Task: estimate the r²SCAN result for CaCr2O5 (P21/m) (using the SrCr2O5 cell parameters).
Answer: theoretical band gap 0.66 eV

Q: What does HSE12 give for TaNbCo (Fmmm)?
A: The theoretical band gap is 0.00 eV.

Task: estimate the r²SCAN result for YRe2SiC (C2/m).
Answer: theoretical band gap 0.00 eV

Task: estimate the r2SCAN+rVV10 result for C16H12N2O4S (P-1).
Answer: theoretical band gap 2.57 eV

Task: estimate the HSE06 result for RbMn4O8 (P21/m).
Answer: theoretical band gap 2.11 eV

Q: What does DSH give for KGeO2H (Cmcm)?
A: The theoretical band gap is 5.47 eV.

Task: estimate the r2SCAN0 result for rhombohedral CsGeCl3 (R3m).
Answer: theoretical band gap 3.94 eV

Task: estimate the HSE06 result for RbBrCl3 (P1).
Answer: theoretical band gap 3.53 eV

Task: estimate the r²SCAN result for CaLaZnAl (F-43m).
Answer: theoretical band gap 0.00 eV

Task: estimate the HSE06 result for C6H15Cl3N3Sc (P21/m).
Answer: theoretical band gap 6.02 eV

Task: estimate the HSE06 result for Ba11Cd6Sb12 (C2/m).
Answer: theoretical band gap 0.68 eV

Q: What does r2SCAN+rVV10 give for Bi2FeMoO7 (P41)?
A: The theoretical band gap is 0.11 eV.